First-principles data

Formula	Symmetry	Method	Result
AgCuPuS3	P-1	r²SCAN	copper site moment -0.21 Bohr magnetons; plutonium site moment 4.26 Bohr magnetons
Pt2NiCo	Cmmm, orthorhombic	r²SCAN	cobalt site moment 2.21 Bohr magnetons; nickel site moment 1.00 Bohr magnetons; platinum site moment 0.41 Bohr magnetons
ZnCuHf2	Fm-3m, cubic	r²SCAN	hafnium site moment 0.25 Bohr magnetons; copper site moment 0.07 Bohr magnetons
Co2Ni5Cu2	C2/m	r²SCAN	cobalt site moment 2.02 Bohr magnetons
Zr3TeI7	P3m1, trigonal	r²SCAN+rVV10	zirconium site moment 0.60 Bohr magnetons
CuNi2Fe3P6O24	R3, rhombohedral	r²SCAN+U	copper site moment -1.08 Bohr magnetons
TiULiS4	Imma, orthorhombic	r²SCAN	uranium site moment 1.98 Bohr magnetons; titanium site moment 0.72 Bohr magnetons
VK2RbBr6	R3, rhombohedral	r²SCAN+U+rVV10	vanadium site moment 1.86 Bohr magnetons